DFT results

## monoclinic CoIrAl₂Cu₂ (space group No. 12)
PBEsol results
volume: 12.4 Å³/atom